MACE-MPA-0 (machine-learned potential) gives wurtzite TeZn (space group P63mc) a conventional cell volume of 119.7 Å³ and a number of formula units Z of 2.

PET-OMat-S (machine-learned potential) gives BaSrPt2Al3 (space group Cm) a conventional cell volume (14 atoms) of 328.3 Å³.

HSE12s predicts that yttrium arsenide (Y3As2) (space group R-3m) has a conventional cell volume (hexagonal axes) of 420.0 Å³ and a number of formula units Z of 3.

PET-MAD-S 1.6 (machine-learned potential) predicts that alpha-N4Si3 has a conventional cell volume of 292.1 Å³ and a number of atoms in the cell of 28.

SevenNet-l3i5 (machine-learned potential) predicts that ordered W0.5Mo0.5Pt (space group P4/mmm) has a conventional cell volume (4 atoms) of 62.25 Å³.

Stillinger-Weber (force field) gives mercury zinc sulfide (HgZn4S5) (space group R3m) a conventional cell volume (hexagonal axes) of 624.0 Å³ and a number of formula units Z of 3.

PBE+D3(BJ) predicts that BiCaFS2 (space group P4/nmm) has a conventional cell volume (10 atoms) of 211.2 Å³ and a volume per atom of 21.12 Å³.

r2SCAN predicts that lanthanum silver oxide (La2AgO4) (space group I4/mmm) has a conventional cell volume (Z = 2) of 214.1 Å³.

PBE+D3(BJ) predicts that SnTiS2Se2 (space group P3m1) has a conventional cell volume (Z = 1) of 127.7 Å³ and a volume per atom of 21.28 Å³.

PBE0+SOC predicts that potassium lutetium niobium oxide (KLu2NbO6) (space group C2/m) has a conventional cell volume (Z = 4) of 539.8 Å³.

r2SCAN predicts that C2LiS2TaTiZr (space group R3m) has a conventional cell volume (hexagonal axes) of 326.2 Å³, a number of atoms in the cell of 24 and a volume per atom of 13.59 Å³.

PBEsol gives the Au-Ni-In compound AuNi3In2 (space group P-6m2) a conventional cell volume of 90.39 Å³, a number of formula units Z of 1 and a volume per atom of 15.07 Å³.

r2SCAN gives lithium palladium chloride (Li2PdCl4) (space group C2/m) a conventional cell volume of 285.3 Å³ and a number of formula units Z of 2.

r2SCAN predicts that magnesium iridium hydride (Mg3IrH5) (space group C2) has a conventional cell volume of 196.4 Å³, a number of formula units Z of 2 and a volume per atom of 10.91 Å³.

LDA gives ordered In0.5Al0.5Sb (space group P-4m2) a conventional cell volume (4 atoms) of 124.4 Å³.

r2SCAN predicts that the Ba-Tl compound BaTl (space group Pm-3m) has a conventional cell volume of 77.48 Å³, a number of formula units Z of 1 and a volume per atom of 38.74 Å³.